First-principles data

r2SCAN+U gives Ba3Fe2TiO9 (barium iron titanium oxide) (space group P-3m1, #164) a convex hull distance ΔE_hull of 51 meV/atom, a Fermi-level density of states of 0.17 per eV per atom, a γ_bare of 6.1 mJ/(mol K²) and a D_calc of 6.30 g cm⁻³. r2SCAN+rVV10 gives BaMgRuP (barium magnesium ruthenium phosphide) (space group P4/nmm, #129) a convex hull distance ΔE_hull of 125 meV/atom, a cohesive energy of the solid of 4.23 eV per atom, a Fermi-level density of states of 0.40 per eV per atom, a γ_bare of 3.72 mJ/(mol K²) and a D_calc of 4.69 g cm⁻³.